Calculated properties

According to r²SCAN, CaScMgPt2 in I-4m2, #119 has an E_above_hull of 75 meV/atom, a crystal binding energy relative to isolated atoms of 4.81 eV atom⁻¹, a total DOS at the Fermi energy of 0.41 per eV per atom, a bare linear specific-heat coefficient γb of 4.85 mJ/(mol K²), a density of 7.76 g/cm^3 and a ΔHf (incl. SOC) of -0.949 eV atom⁻¹.

At the r2SCAN+rVV10 level, Se0.36Sb0.33Te0.31 glass (remark: a learned potential made the glass) shows a vibrational entropy at 300 K of 5.75 k_B per atom and a ZPE of 19.3 meV/atom.

At the r2SCAN+rVV10 level, In5As3Se3 in Pmm2, #25 shows a 50 K vibrational entropy of 82 J/(mol K), a 100 K vibrational entropy of 187 J/(mol K), a 200 K vibrational entropy of 342 J/(mol K), a 298 K vibrational entropy of 444 J/(mol K), a 600 K vibrational entropy of 631 J/(mol K) and a 1000 K vibrational entropy of 770 J/(mol K).

At the PBEsol+DMFT level, ZrWCrC in P-6m2, #187 shows a Sommerfeld parameter γ of 12.676 mJ/(mol K²).

According to r²SCAN, Zr4CN3 in R-3m, #166 has an E_above_hull of 14 meV/atom, a crystal binding energy relative to isolated atoms of 7.32 eV atom⁻¹, a total DOS at the Fermi energy of 0.29 per eV per atom, a bare linear specific-heat coefficient γb of 5.52 mJ/(mol K²) and a density of 7.05 g/cm^3.

At the r²SCAN level, Ni2CuAu in I-4m2 shows an E_above_hull of 107 meV/atom, a crystal binding energy relative to isolated atoms of 4.08 eV atom⁻¹, a total DOS at the Fermi energy of 1.12 per eV per atom, a bare linear specific-heat coefficient γb of 10.60 mJ/(mol K²), a density of 12.53 g/cm^3 and a ΔHf (incl. SOC) of 0.061 eV atom⁻¹.

According to PBEsol+DMFT, a (001)-oriented film of FeAs (about 9 Å thick) (remark: not the ground state) has a Sommerfeld parameter γ of 24.80 mJ/(mol K²).

At the PBEsol+DMFT level, B2 RhIn (+1.5% uniaxial strain along [111]) shows a Sommerfeld parameter γ of 4.530 mJ/(mol K²).